Calculated properties

We ran r2SCAN on MgZn2CrN4 (No. 31) and found that its hole Fröhlich parameter α_h is 1.00, its hole-polaron binding energy E_b is 74 meV, its polaron mass for holes is 1.4 m0 and its average LO phonon energy is 72 meV.

We ran r²SCAN+rVV10 on a (0001) slab of CsSr2As (No. 166) and found that its work function Φ is 1.8 eV.

When Cu2SnSiO6 (No. 25) (in the unit cell of Cu2SnGeO6) is calculated with r²SCAN+D3(BJ), the net spin moment is 0.2 μB per atom.

When Ba16Nb5N19 (No. 2) is calculated with r2SCAN, the d_NN(Nb–N) is 1.92 Å and the d_NN(Ba–N) is 2.58 Å.